DFT results

| Formula | Symmetry | Method | Fermi-level band narrowing in r2SCAN-based single-shot GW [%] | Occupied bandwidth from G₀W₀ on top of r²SCAN [eV] | Quasiparticle residue Z$_F$ at the Fermi surface in G₀W₀ starting from r2SCAN |
|---|---|---|---|---|---|
| FMoO$_2$ | No. 152 | G0W0 from r²SCAN | 4 | 1.12 | 0.62 |